1. orthorhombic VRhAs (Pnma), at 300 K: r2SCAN phonon thermal conductivity in the a direction inside one 100 nm grain 4.8 W/(m·K), b-axis lattice thermal conductivity of a single 100 nm grain 5.7 W/(m·K), c-axis κph within one 100 nm crystallite 5.0 W/(m·K)
2. Ba2BiInS5 (Cmc21), at 600 K: r²SCAN+rVV10 phonon thermal conductivity in the a direction inside one 100 nm grain 1.3 W/(m·K), b-axis lattice thermal conductivity of a single 100 nm grain 0.50 W/(m·K), c-axis κph within one 100 nm crystallite 0.55 W/(m·K)